According to r2SCAN+rVV10, BaMg2P2(10-11) [P-3m1] covered by Ti4O5(100) [I4/m] (remark: this method failed a lab check: work of separation) has a work of separation per unit area of 1.09 J/m2.
According to r2SCAN+rVV10, Fd-3m Ge(100) on Pnma BiCuS2(001) has a work of separation per unit area of 1.02 J/m2, a closest atomic contact across the interface of 2.38 angstrom and an interface dipole potential of -0.0834 eV.
At the r2SCAN+rVV10 level, GaSb(111)A [F-43m] covered by ZnTiO3(0001) [R-3] shows a work of separation per unit area of 0.925 J/m2, a closest atomic contact across the interface of 2.05 angstrom and an interface dipole potential of -0.384 eV.
According to r2SCAN+rVV10, BiOF(001) [P4/nmm] covered by Na3AgO2(001) [Ibam] has a work of separation per unit area of 0.54 J/m2, a closest atomic contact across the interface of 2.17 angstrom and an interface dipole potential of -0.90 eV.
At the r2SCAN+rVV10 level, Ir(001) on Na2O(111) (antifluorite structure) (remark: this method failed a lab check: a work of adhesion's change between two substrates) shows an interface separation energy of 0.83 J/m2, a W_ad (capped at 2γ_metal) of 0.83 J/m2 and a wetting angle of 140 degrees.
According to r2SCAN+rVV10, BaSnO3(110) [Pm-3m] covered by BaGeF6(01-12) [R-3m] has a work of separation per unit area of 1.44 J/m2, a closest atomic contact across the interface of 1.79 angstrom and an interface dipole potential of 0.108 eV.
At the r2SCAN+rVV10 level, P63/mmc Ti2GaC(0001) on Pbcn BiVO4(010) (remark: this method failed a lab check: work of separation) shows a work of separation per unit area of 3.72 J/m2.
According to r2SCAN+rVV10, MgO(100) [Fm-3m] covered by TiN(100) [Fm-3m], coincidence cell 2 (remark: this method failed a lab check: work of separation) has a work of separation per unit area of 0.551 J/m2.